Calculated properties

Q: What does r2SCAN meta-GGA give for the Ti-Cu-Au compound TiCuAu [I4mm, #107]?
A: The absorption of a small sphere in water (400 to 700 nm) is 13 μm²/μm³ and the absorption of a small sphere in water (700 to 1350 nm) is 4.2 μm²/μm³.

Q: What does r2SCAN+rVV10 give for Ca₂As (calcium arsenide) [Fm-3m, #225]?
A: The absorption of a small sphere in water (400 to 700 nm) is 9.7 μm²/μm³ and the absorption of a small sphere in water (700 to 1350 nm) is 16 μm²/μm³.